DFT results

Compound, Symmetry, Case, Functional, Remark, Result, experiment
α-BeI2, Ibam, Te on I's site, HSE, -, E(+/0) - E_VBM 0.86 eV; donor ionization energy (+/0) 3.91 eV; acceptor ionization energy (0/-) 2.15 eV; E_CBM - E(0/-) 2.63 eV, -
VFr3Br6, R-3c, -, r2SCAN+U+rVV10, -, cell volume per atom 42.4 Å³ per atom, -
C6H8N2O3, C2/c, at 6 GPa, LDA, -, hole effective mass (harmonic mean over directions) 8.820 m0, -
P-6m2 NbN(10-10) on P6/mmm TaB2(10-11), -, -, r2SCAN+rVV10, -, W_sep 2.47 J/m²; closest atomic contact across the interface 1.51 angstrom; ΔΦ (NbN relative to TaB2) 0.87 eV, -
MnNiF6, R-3, -, r2SCAN+U, -, mean Bader atomic volume of nickel 8.6 Å3; mean Bader atomic volume of manganese 6.2 Å3; mean Bader atomic volume of fluorine 12.8 Å3, -
GaZn3TlO6, R3m, -, r²SCAN, -, electron mass m* in the basal (ab) plane 0.21 m0; electron effective mass along c 0.23 m0, -
RuFeHf2, P4/mmm, -, r²SCAN, -, position of the reflectivity dip 580 nm; reflectivity at the dip wavelength 47 %, -
orthorhombic IrSi, -, -, GGA-PBEsol, -, formation energy from the elements -0.73 eV per atom, formation enthalpy = -133.89 kJ/mol
FeCuO3, R-3, "gap: HSE06, wavelength: 193, thickness: 500", "r2SCAN+U with independent particles and HSE06's gap, at long wavelengths", -, n(0) (IPA) 3.15; static birefringence Δn (IPA) 0.095, -
Pm-3m LaMg(100)/P-3m1 SrMg2Sb2(0001) interface, -, -, r2SCAN+rVV10, -, closest atomic contact across the interface 3.13 angstrom; interfacial dipole energy -0.34 eV, -
Au2I3Cl, P-1, -, r2SCAN+rVV10, -, magnetic moment 0.00 μB per atom, -
Sb4As2S3Se6, P-1, -, rev-vdW-DF2, -, power reflection coefficient at 589 nm 58.79 %; index of refraction at 589 nm 5.447; extinction coefficient at 589 nm 3.363; index of refraction at 193 nm 0.958; extinction coefficient at 193 nm 1.466, -
PrP5, P21/m, -, r2SCAN+SOC, "The undoped crystal's own electrons and holes change the coefficient by 10 μV/K or more up to 10¹⁸ per cm³ at 300 K, up to 10²⁰ at 600 K and up to 10²⁰ at 900 K, and the second set's often at heavier doping and lower temperature too. Those values, of which some even have their sign reversed, hang on the gap, and on giving electrons and holes the same relaxation time. r2SCAN usually makes a gap too narrow. In the DFT code and without spin-orbit coupling, HSE06 gives these bands a gap of 0.53 eV", intrinsic electrical conductivity divided by the relaxation time at 300 K 0.086 ×10¹⁸ per Ω m s; intrinsic electrical conductivity divided by the relaxation time at 600 K 0.91 ×10¹⁸ per Ω m s; intrinsic electrical conductivity divided by the relaxation time at 900 K 2.6 ×10¹⁸ per Ω m s, -
ReCaO4I, C2/m, -, r2SCAN+rVV10, -, energy separation between the two highest valence bands 0.25 eV, -
VMgO2 (10-110) surface, R-3m, "O-terminated, with MgV beneath, from the bulk band edges", r2SCAN+U, -, surface IP 4.26 eV, -
C4H20Al4Cl2P2O6, P-1, -, r2SCAN+D3(BJ), doubtful, hole effective mass (harmonic mean over directions) 2.476 m0, -
Ir2MoTi3, Cmmm, +1% biaxial strain in the (001) plane, MACE-MPA-0 (machine-learned potential), without LO-TO splitting, highest-frequency Γ mode without LO–TO splitting 239 cm^-1, -
Zr5Zn4Al, P4/mmm, -, r²SCAN, -, real part of the dielectric constant at a wavelength of 633 nm 7.0; imaginary part of the dielectric function at 633 nm 26, -
Zn2Ag2Ba3P4, P-3m1, hole transport, r2SCAN+SOC, "The undoped crystal's own electrons and holes change the coefficient by 10 μV/K or more up to 10²⁰ per cm³ at 300 K, up to 10²⁰ at 600 K and up to 10²⁰ at 900 K, and the second set's often at heavier doping and lower temperature too. Those values hang on the overlap, and on giving electrons and holes the same relaxation time. r2SCAN can close a real gap", highest power factor normalised by the relaxation time at 900 K 18 ×10¹⁰ W/(m K² s), -
Al2CaTe4, P4/nbm, "point defect Li(Ca), in the growth that favours it most", r2SCAN+rVV10 with HSE06 band edges, -, energy of defect formation with the Fermi level at the gap centre 0.35 eV, -
AuHgPd4Zr2, Cmmm, -, HSE, -, N(E) within ~0.4 eV of EF 0.284 states/eV per atom; polycrystalline shear modulus in the Voigt-Reuss-Hill approximation 67.46 GPa; VRH-averaged elastic modulus E 178.3 GPa; maximum zone-centre vibrational frequency of the computational cell 207.8 cm^-1; formation energy referenced to the I4/mmm phases of ZrPd2Au and ZrPd2Hg -0.510 meV atom⁻¹; Hill-averaged Poisson ratio 0.322, -
PbCu4P10, R3m, -, r²SCAN, -, cell volume per atom 18.6 Å³ per atom, -
ZrScY2, Amm2, -, r²SCAN, -, magnitude of CQ(Zr) 19.9 MHz; highest ν_NQR(Zr) 5.66 MHz, -
PtMg2SrGe, I4mm, -, r²SCAN, -, imaginary dielectric function ε2 (interband only) at 3 eV 11; imaginary dielectric function ε2 (interband only) at 5 eV 4.5, -